compound & space group & case & functional & remark & lattice thermal conductivity along the a axis within a single 100 nm grain [W/(m·K)] & grain-interior phonon thermal conductivity parallel to b at 100 nm grain size [W/(m·K)] & lattice thermal conductivity along the c axis within a single 100 nm grain [W/(m·K)] \\
\hline
monoclinic ZnCoP$_2$O$_7$ & P2$_1$/c & T = 300 K & r2SCAN+U & - & 2.6 & 2.3 & 2.5 \\
NiIn2S4 & Imma & at 600 K & r²SCAN & - & 1.9 & 2.1 & 1.9 \\
Zr3Si & P42/n & at 600 K & r²SCAN & metallic, and in good metals electrons carry most of the heat; the lattice part leaves out scattering by electrons, so may be too high & 1.9 & 1.9 & 2.4 \\
MnO(OH) & Pnma & at 300 K & r2SCAN+U & - & 4.1 & 30 & 6.2 \\
La2OSeF2 & P63/m & at 600 K & r²SCAN & - & 0.87 & 0.87 & 2.5 \\
tetragonal PrBi$_2$O$_4$Cl & P4/mmm & T = 300 K & r²SCAN & - & 5.8 & 5.8 & 0.80 \\
tetragonal GeTe$_2$ & I$\bar{4}$2d & T = 600 K & r2SCAN+rVV10 & - & 0.47 & 0.47 & 0.76 \\
trigonal LaCoTeO$_6$ & P312 & T = 300 K & r2SCAN+U & - & 7.0 & 7.0 & 5.5 \\
Ga2SiO4F2 & Pnma & at 600 K & r²SCAN & - & 3.9 & 3.8 & 4.1 \\
rhombohedral BaSrNF & R3m & T = 300 K & r²SCAN & - & 2.9 & 2.9 & 1.4 \\
hexagonal Ce$_3$AlVS$_7$ & P6$_3$ & T = 300 K & r²SCAN & - & 1.1 & 1.1 & 2.0 \\
monoclinic LiAuF$_4$ & C2/c & T = 300 K & r²SCAN & - & 1.9 & 1.1 & 2.0 \\
trigonal Ba$_3$NiTa$_2$O$_9$ & P$\bar{3}$m1 & T = 600 K & r2SCAN+U & - & 2.8 & 2.8 & 2.3 \\
BiSbTe & Pnma & at 300 K & r2SCAN+rVV10 & - & 0.74 & 1.7 & 0.40 \\
monoclinic KV$_5$S$_8$ & Cm & T = 600 K & r²SCAN & - & 1.1 & 2.6 & 0.97 \\
CaBiO3 & R3 & at 600 K & r²SCAN & - & 1.6 & 1.6 & 1.5 \\